With r2SCAN, we obtain for Y3Mg3IrCuAg (P-6) a rigidity modulus of 22.6 GPa, an E of 60.8 GPa, a Poisson's ratio (μ) of 0.35, a density of 5.93 g/cm³, a K of 66.3 GPa and an A^U of 0.66.

Calculations on CaPb₃ (Pm3̄m) with r2SCAN yield a rigidity modulus of 19.2 GPa, an E of 50.0 GPa, a Poisson's ratio (μ) of 0.30, a density of 9.26 g/cm³, a K of 42.5 GPa and an A^U of 0.10.

With r2SCAN+rVV10, we obtain for MnS₁₀Ti₅ (P3̄m1) a rigidity modulus of 31.7 GPa, an E of 76.7 GPa, a Poisson's ratio (μ) of 0.21, a density of 3.45 g/cm³, a K of 38.7 GPa and an A^U of 2.5.

Calculations on ordered Hg₀.₇₅Zn₀.₂₅Te (I4̄2m) with r2SCAN+rVV10 yield a rigidity modulus of 16 GPa and an E of 42 GPa.

With r2SCAN, we obtain for CGaV₂ (P6₃/mmc) a rigidity modulus of 132 GPa and an E of 321 GPa.

With r2SCAN, we obtain for Mg₃Rh₄Sb (R3̄m) a rigidity modulus of 84.3 GPa, an E of 212 GPa, a Poisson's ratio (μ) of 0.26, a density of 8.32 g/cm³, a K of 147 GPa and an A^U of 0.07.

Calculations on Cu₄TiZn₅ (P4/mmm) with r2SCAN yield a rigidity modulus of 52.0 GPa, an E of 138 GPa, a Poisson's ratio (μ) of 0.32, a density of 8.02 g/cm³, a K of 130 GPa and an A^U of 3.9.

In experiments on Er(OH)3 (P63/m), the density is 6.09 g/cm³ (single crystal, pycnometer). Calculations on erbium hydroxide (P6₃/m) with r2SCAN yield a rigidity modulus of 38.5 GPa, an E of 101 GPa, a Poisson's ratio (μ) of 0.31, a density of 6.24 g/cm³, a K of 85.5 GPa and an A^U of 0.20.

Calculations on C₈H₁₄CuO₁₂ (P2₁) with r2SCAN+rVV10 yield a rigidity modulus of 10.8 GPa, an E of 28.6 GPa, a Poisson's ratio (μ) of 0.32, a density of 2.03 g/cm³, a K of 23.0 GPa and an A^U of 4.0.

Calculations on F₃Nb₂O₃ (R3̄m) with r2SCAN yield a rigidity modulus of 65.7 GPa, an E of 173 GPa, a Poisson's ratio (μ) of 0.32, a density of 3.87 g/cm³, a K of 155 GPa and an A^U of 3.8.

With r2SCAN+rVV10, we obtain for As₃La₄O₂Sr₂ (I4/mmm) a rigidity modulus of 36.3 GPa, an E of 92.5 GPa, a Poisson's ratio (μ) of 0.28, a density of 5.75 g/cm³, a K of 68.8 GPa and an A^U of 0.11.

With r2SCAN+U, we obtain for Ca3In2O6 (Pmc21) a rigidity modulus of 60 GPa and an E of 156 GPa.